Computed values

Crystal & Symmetry & Theory & Mean plasma frequency within the layers [eV] \\
\hline
LuY$_{3}$C$_{4}$Cl$_{4}$ & Cm & r2SCAN+rVV10 & 4.87 \\